Simulation summary

crystal & symmetry & case & lab value & method & remark & result \\
\hline
H4NF & P63mc & at 6 GPa & H4NF (solid, P63mc) at ambient pressure: refractive index 1.312 (long-wavelength limit, n infinity) & HSE06+BSE & - & electron–hole binding energy of the lowest direct excitonic state 1.621 eV; lowest optically allowed excitonic transition energy 6.925 eV; refractive index at λ = 589 nm from the Bethe–Salpeter equation 1.441 \\
Rb$_{2}$TlTeSe & P2$_{1}$/m, No. 11 & - & - & r2SCAN+rVV10 & - & Drude plasma frequency 2.55 eV; rms Fermi velocity ⟨v_F²⟩^(1/2) 8.81 ×10⁵ m/s; electrical resistivity times electron MFP 66.3 ×10⁻¹⁶ Ω m²; ħω_p,min 0.09 eV; Drude plasma energy (maximum over directions) 4.42 eV; product of resistivity and electron mean free path along the most favourable axis 22.2 ×10⁻¹⁶ Ω m² \\
yttrium indium vanadium oxide (YInV$_{2}$O$_{8}$) & I$\bar{4}$m2, No. 119 & - & - & r2SCAN meta-GGA & - & number of electrons in occupied 3d states per V atom 2.9; VBM-referenced center of mass of the occupied V 3d partial DOS -3.08 eV; number of electrons in occupied 2p states per O atom 4.8; VBM-referenced center of mass of the occupied O 2p partial DOS -2.01 eV \\
copper manganese oxide (Cu$_{2}$Mn$_{3}$O$_{8}$) & C2/m, No. 12 & temp. 600 K & - & r2SCAN+U & - & median mean free path of heat carriers 25 nm; median group speed of heat-conducting phonon modes 3.8 km s⁻¹; thermal-conductivity-weighted median phonon lifetime 6.3 ps \\
rock-salt magnesium oxide & - & N–N defect pair (N$_{\mathrm{O}}$–N$_{\mathrm{O}}$) & - & HSE06 hybrid DFT & - & metastable (+/2+) double donor level above the valence band 2.40 eV; metastable (+/2+) double donor level below the conduction band 4.15 eV; metastable (0/+) donor level above the valence band 2.36 eV; metastable (0/+) donor level below the conduction band 4.18 eV; metastable (−/0) acceptor level above the valence band 2.17 eV; metastable (−/0) acceptor level below the conduction band 4.37 eV \\
CaMgGa2Al & I-4m2 & (100) surface, 6.4 Å film & - & HSE06 hybrid DFT & doubtful: it includes the strain energy of another functional's geometry & surface energy per unit area 1.06 J m-2 \\
Mg$_{2}$Cd$_{2}$Se$_{3}$Te & Cm, No. 8 & - & - & PET-OMAD-S (machine-learned potential) & - & lowest ω$_{opt}$(Γ) (< 0 if imaginary) 44.46 cm-1 \\
AcCu$_{2}$GeSi & I4mm, No. 107 & - & - & r2SCAN meta-GGA & - & imaginary part of the interband dielectric function at 3 eV 14; imaginary part of the interband dielectric function at 5 eV 9.1 \\
La-Pt-In compound La$_{4}$Pt$_{2}$In$_{5}$ & P2/m, No. 10 & - & - & r2SCAN meta-GGA & - & formation energy per atom -0.83 eV atom⁻¹ \\
In$_{0.1875}$Ga$_{0.8125}$As$_{0.6875}$Sb$_{0.3125}$/Al$_{0.75}$Ga$_{0.25}$As$_{0.375}$Sb$_{0.625}$ interface, (001) orientation, at the in-plane lattice constant of InP & - & - & - & HSE06 + spin-orbit coupling & - & electron barrier from In$_{0.1875}$Ga$_{0.8125}$As$_{0.6875}$Sb$_{0.3125}$ into Al$_{0.75}$Ga$_{0.25}$As$_{0.375}$Sb$_{0.625}$ 0.739 eV; hole barrier from In$_{0.1875}$Ga$_{0.8125}$As$_{0.6875}$Sb$_{0.3125}$ into Al$_{0.75}$Ga$_{0.25}$As$_{0.375}$Sb$_{0.625}$ 0.102 eV; theoretical band gap of In$_{0.1875}$Ga$_{0.8125}$As$_{0.6875}$Sb$_{0.3125}$ 0.569 eV; theoretical band gap of Al$_{0.75}$Ga$_{0.25}$As$_{0.375}$Sb$_{0.625}$ 1.41 eV \\
CaF2 & Fm-3m & Y on Ca's site next to a vacancy of Ca & - & HSE06 hybrid DFT & - & E$_{b}$ (Y$_{\mathrm{Ca}}$ (q = +1) + Vac$_{\mathrm{Ca}}$ (q = -1) ⇌ (Y$_{\mathrm{Ca}}$–Vac$_{\mathrm{Ca}}$) (q = 0), positive means attraction) 0.74 eV; E$_{b}$ (Y$_{\mathrm{Ca}}$ (q = +1) + Vac$_{\mathrm{Ca}}$ (q = -2) ⇌ (Y$_{\mathrm{Ca}}$–Vac$_{\mathrm{Ca}}$) (q = -1), positive means attraction) 1.05 eV \\
CsSbH$_{2}$Cl$_{8}$ & P$\bar{1}$, No. 2 & Cl vacancy defect (Vac$_{\mathrm{Cl}}$), 2i Wyckoff site with reduced coordinates (0.45, 0.22, 0.11) & - & DD-RSH-CAM & further charges may be stable & (0/+) donor level above the valence band 3.78 eV; (0/+) donor level below the conduction band 1.71 eV; (−/0) acceptor level above the valence band 4.04 eV; (−/0) acceptor level below the conduction band 1.45 eV \\
amorphous Si$_{92.9}$H$_{7.1}$ (2.4 g/cc) & - & - & - & r2SCAN+rVV10 & a learned potential made the glass & hydrostatic pressure 3.6 GPa \\
La32PN31 & Pm-3m & - & - & r2SCAN meta-GGA & - & density 6.73 g/cc; signed distance to the hull of all other phases (positive above) 34 meV per atom; cohesive energy per atom 5.85 eV atom⁻¹ \\
Np-Rh compound NpRh$_{3}$ & Pm$\bar{3}$m, No. 221 & - & - & r2SCAN meta-GGA & - & Np–Rh nearest-neighbor distance 2.84 angstrom \\
bromellite (beryllium oxide) & - & - & band gap 10.5 eV (300 K, average over anisotropy) & GW (G₀W₀@r2SCAN) & - & theoretical smallest direct gap 11.18 eV; renormalisation factor Z at the valence-band maximum 0.83; Z$_{CBM}$ 0.87 \\
Ti-Pt-Al compound TiPtAl & P6$_{3}$/mmc, No. 194 & - & - & r2SCAN meta-GGA & - & product of resistivity and electron mean free path along the least favourable axis 20.7 ×10⁻¹⁶ Ω m² \\
GdICl2 & C2/m & - & - & r2SCAN+rVV10 & - & net magnetization 0.00 μ_B/atom \\
CaAgP(10$\bar{1}$0) on cubic CdS(111)A & - & - & - & r2SCAN+rVV10 & - & interfacial work of separation 1.31 J m-2; shortest distance across the interface 2.68 angstrom; interface dipole barrier -1.36 eV \\
UAuSb2 & P4/nmm & - & - & r2SCAN meta-GGA & - & U spin moment magnitude (with SOC) 2.38 μ_B; total spin moment (SOC included) 2.50 μB per formula unit \\
Na$_{2}$Sn(C$_{2}$O$_{4}$)$_{2}$ & C2/c, No. 15 & conduction electrons & - & r2SCAN + spin-orbit coupling & - & S (300 K, doping 1e+18 cm⁻³) -698 uV/K; S (300 K, doping 1e+19 cm⁻³) -499 uV/K; S (300 K, doping 1e+20 cm⁻³) -301 uV/K; S (300 K, doping 1e+21 cm⁻³) -114 uV/K \\
HfPd6Sn & P4/mmm & - & - & r2SCAN meta-GGA & - & volume per atom 15.9 Å^3/atom \\
Li6NiBr8 & Fm-3m & - & - & HSE06 hybrid DFT & - & largest unsigned sphere-projected magnetic moment among nickel sites 1.66 μ_B \\
magnesium tantalum molybdenum oxide (MgTaMoO$_{6}$) & P4$_{2}$nm, No. 102 & - & - & HSE06 hybrid DFT & - & theoretical smallest direct gap 1.94 eV \\